Computed values

Within PET-OMat-S (machine-learned potential), tetragonal PtNi₃CuAl₃ (P4mm) is found to have a volume of the unit cell of 99.58 Å³ and a number of atoms in the cell of 8. HfTiPd2W2 (Imm2) was studied in r2SCAN+rVV10, where its unit cell volume equals 202.4 Å³, its number of formula units Z equals 2 and its volume per atom equals 16.87 Å³. tetragonal Pb₂CdSn₂Te₅ (P4mm) was studied in PBEsol, where its unit-cell volume equals 304.8 Å³ and its number of formula units Z equals 1. Within vdW-DF2, tetragonal MnNiF₄ (P4/nbm) is found to have a unit cell volume of 143.2 Å³ and a number of atoms in the cell of 12.